Calculated properties

CsH2PO4 in P21
functional: r²SCAN
net moment: 0.00 μB/formula unit

La<sub>2</sub>FeAlO<sub>6</sub> in R-3
functional: r²SCAN
net moment: 0.00 μB/formula unit

Mo<sub>2</sub>TiVSe<sub>8</sub> in Pmm2
functional: HSE12s
remark: another spin order may be lower
net moment: 0.96 μB/formula unit

Ag<sub>4</sub>(PO<sub>4</sub>)I in P2<sub>1</sub>/m
functional: r²SCAN
net moment: 0.00 μB/formula unit

Ag32Sn7OsSe32 in Cm
functional: r²SCAN+rVV10
net moment: 0.00 μB/formula unit

Mn<sub>2</sub>Ge<sub>2</sub>Se<sub>3</sub>Te in Pm
functional: LDA (VWN)
remark: another spin order may be lower
net moment: 9.41 μB/formula unit

Pd<sub>6</sub>Ge<sub>2</sub>P in P-62m
functional: BEEF-vdW
net moment: 0.00 μB/formula unit

beta-VTeO4 in P21/c
functional: r²SCAN
remark: the magnetic order is undecided
net moment: 1.00 μB/formula unit

ZnSnNb<sub>2</sub>O<sub>8</sub> in C2/c
functional: r²SCAN
net moment: 0.00 μB/formula unit

CaCr<sub>2</sub>O<sub>4</sub> in Pnma
functional: r²SCAN
net moment: 0.00 μB/formula unit

Rb<sub>2</sub>MgHfS<sub>4</sub> in I-42m
functional: r²SCAN+rVV10
net moment: 0.00 μB/formula unit

La<sub>3</sub>Os<sub>2</sub>O<sub>10</sub> in C2/m
functional: r²SCAN
net moment: 0.00 μB/formula unit

CrPd<sub>5</sub>Sb in P4/mmm
functional: r²SCAN
net moment: 0.00 μB/formula unit

Mn<sub>3</sub>Fe<sub>3</sub>PtCo in P4mm
functional: r²SCAN
remark: another spin order may be lower
net moment: 19.54 μB/formula unit

Ga<sub>2</sub>TeSe in P6<sub>3</sub>mc
functional: r²SCAN+rVV10
net moment: 0.00 μB/formula unit

Na<sub>2</sub>GeTeO<sub>6</sub> in P2<sub>1</sub>/c
functional: r²SCAN
net moment: 0.00 μB/formula unit

BaS3O9 in Imm2
functional: HSE06
net moment: 0.00 μB/formula unit

Tc<sub>3</sub>Al<sub>2</sub> in P4/nmm
functional: r²SCAN
net moment: 0.00 μB/formula unit

AlV3O6 in R3
functional: PBEsol
remark: not the ground state
net moment: 6.00 μB/formula unit

UNiP<sub>2</sub> in P4/nmm
functional: rMS-RPBEl
remark: another spin order may be lower
net moment: 1.20 μB/formula unit

La<sub>2</sub>Fe<sub>2</sub>O<sub>3</sub>S<sub>2</sub> in I4/mmm
functional: r²SCAN
net moment: 0.00 μB/formula unit

Ac<sub>2</sub>CuSnO<sub>6</sub> in C2/m
functional: r²SCAN
net moment: 0.00 μB/formula unit

BaLaPd<sub>2</sub>B<sub>2</sub>N<sub>2</sub> in P4/nmm
functional: r²SCAN
net moment: 0.00 μB/formula unit

Ta4SeS in P4mm
functional: r²SCAN+D4
net moment: 0.00 μB/formula unit